{"formula": "Rb3Pb2Br2Cl5", "sg": "I4/mmm", "xc": "r²SCAN + SOC", "valence-band spin splitting Δv [meV]": 0.00, "spin-splitting parameter α of the valence band [eV Å]": 0.00, "conduction band spin-splitting energy [meV]": 0.00, "conduction-band spin-splitting coefficient α [eV Å]": 0.00}
{"formula": "Hf2Pd3", "sg": "#63", "xc": "r²SCAN", "absorption cross section per particle volume (C_abs/V) for a small sphere immersed in water, 400 to 700 nm [μm²/μm³]": 15, "absorption cross section per particle volume (C_abs/V) for a small sphere immersed in water, 700 to 1350 nm [μm²/μm³]": 9.4}
{"formula": "TlCr3O8", "sg": "#147", "xc": "r²SCAN+U", "first-neighbor distance r(Cr–O) [Å]": 1.61, "first-neighbor distance r(Tl–O) [Å]": 3.04}
{"formula": "ReSi", "sg": "P213", "xc": "r²SCAN", "optical reflectivity R at 450 nm [%]": 46, "optical reflectivity R at 550 nm [%]": 46, "optical reflectivity R at 633 nm [%]": 40, "optical reflectivity R at 650 nm [%]": 37}
{"formula": "RbPtIr2O6", "sg": "#65", "xc": "r²SCAN", "shear modulus of elasticity [GPa]": 83, "elastic modulus [GPa]": 218}
{"formula": "(001)-oriented infinite-layer SrCuO2 surface", "sg": "#123", "case": "half a plane of Sr termination above CuO2", "xc": "r²SCAN", "shift of the outer Sr atoms toward the vacuum, relative to the slab midplane [Å]": -0.34}
{"formula": "UCo4Pb", "sg": "#216", "xc": "optB86b-vdW+SOC", "electronic DOS in a window of about ±0.2 eV centered on the Fermi energy [states/eV per atom]": 1.161}
{"formula": "NdTaO4 (neodymium orthotantalate)", "sg": "#15", "xc": "r²SCAN", "electron effective mass at 17° from c* [m_e]": 0.84, "conduction-band effective mass along b [m_e]": 1.3, "conduction-band effective mass at 17° from the a axis [m_e]": 1.8}
{"formula": "amorphous Y0.45Si0.37Mg0.18O1.59", "xc": "r²SCAN", "remark": "a learned potential made the glass", "calculated energy gap including band tails [eV]": 4.501}
{"formula": "PtAg", "sg": "R-3m", "case": "(10-11) surface, 4.8 Å film", "xc": "PET-OMAD-S (machine-learned potential)", "surface formation energy [J/m2]": 1.44}
{"formula": "(101)-oriented Ta3W2Ru surface", "sg": "#123", "case": "12.1 Å thick film", "xc": "optB88-vdW", "remark": "doubtful: it includes the strain energy of another functional's geometry", "surface formation energy [J/m2]": 3.37}
{"formula": "Na3Ag3ZnF8", "sg": "#166", "xc": "r²SCAN", "electron eff. mass (ab plane) [m_e]": 0.63, "conduction-band effective mass along c [m_e]": 0.56}
{"formula": "ScGaAl2O6", "sg": "C2/c", "xc": "r²SCAN", "static dielectric constant ε0": 11.2}
{"formula": "Pb3S2Se", "sg": "P-3m1", "xc": "revTPSS", "volume [Å^3/atom]": 27.5}
{"formula": "Li2PtSb", "sg": "#216", "xc": "r²SCAN+rVV10", "D_calc [g/cm³]": 8.85, "formation energy with respect to competing phases [meV per atom]": -24, "cohesive energy per atom [eV atom⁻¹]": 3.75, "total density of states (TDOS) at EF [per eV per atom]": 0.30}
{"formula": "zircon-type ZrSiO4", "case": "H_i–La_Zr center", "xc": "PBE0", "trap level Et − Ev (2+/0) [eV]": 0.55, "trap level Et − Ev (0/2-) [eV]": 5.37}
{"formula": "amorphous Ge0.42Te0.27Se0.17Si0.14", "xc": "r²SCAN+rVV10", "remark": "a learned potential made the glass; this method failed its lab check; its conductivities tend to be low", "κAF at 300 K [W/m-K]": 0.168, "thermal diffusivity α at 300 K [mm²/s]": 0.125}
{"formula": "In0.1875Al0.8125As/AlAs0.8125Sb0.1875 interface, (001) orientation, at the in-plane lattice constant of In0.1875Al0.8125As", "xc": "HSE06 + SOC", "conduction band offset (AlAs0.8125Sb0.1875 relative to In0.1875Al0.8125As) [eV]": -0.106, "valence band offset (In0.1875Al0.8125As relative to AlAs0.8125Sb0.1875) [eV]": -0.215, "calculated Eg(In0.1875Al0.8125As) [eV]": 1.969, "calculated Eg(AlAs0.8125Sb0.1875) [eV]": 1.648}
{"formula": "Ca2MgSnN", "sg": "#123", "xc": "r²SCAN", "optical reflectivity R at 450 nm [%]": 36, "optical reflectivity R at 550 nm [%]": 29, "optical reflectivity R at 633 nm [%]": 30, "optical reflectivity R at 650 nm [%]": 33}
{"formula": "PaHCl", "sg": "#166", "xc": "r²SCAN+rVV10", "protactinium 6d density of states at the Fermi energy per eV per protactinium atom": 0.31, "protactinium 5f density of states at the Fermi energy per eV per protactinium atom": 1.47, "hydrogen 1s density of states at the Fermi energy per eV per hydrogen atom": 0.010, "chlorine 3p density of states at the Fermi energy per eV per chlorine atom": 0.029}
{"formula": "Si3Ge (112) [diamond structure (110)]/Sr2Nb2O7 (010) stack", "xc": "r²SCAN+rVV10", "work of separation [J/m2]": 1.18, "closest atomic contact across the interface [Å]": 1.72, "interface dipole [eV]": 1.27}
{"formula": "LiHF2", "sg": "R-3m", "case": "electrons", "xc": "r²SCAN + SOC", "Seebeck coefficient S at T = 900 K and doping concentration 1e+18 cm⁻³ [uV/K]": -599, "Seebeck coefficient S at T = 900 K and doping concentration 1e+19 cm⁻³ [uV/K]": -402, "Seebeck coefficient S at T = 900 K and doping concentration 1e+20 cm⁻³ [uV/K]": -211, "Seebeck coefficient S at T = 900 K and doping concentration 1e+21 cm⁻³ [uV/K]": -69}
{"formula": "CaPbO3", "sg": "Pnma", "case": "(001) surface, 11.3 Å film", "xc": "MS0", "remark": "doubtful: it includes the strain energy of another functional's geometry", "surface formation energy [J/m2]": 0.91}
{"formula": "Ca3Au8Al3", "sg": "#12", "xc": "r²SCAN", "ε2 at 0.5 eV excluding the intraband (Drude) term": 110, "ε2 at 0.75 eV excluding the intraband (Drude) term": 69, "ε2 at 1 eV excluding the intraband (Drude) term": 43, "ε2 at 1.25 eV excluding the intraband (Drude) term": 32, "ε2 at 1.5 eV excluding the intraband (Drude) term": 24, "ε2 at 2 eV excluding the intraband (Drude) term": 14}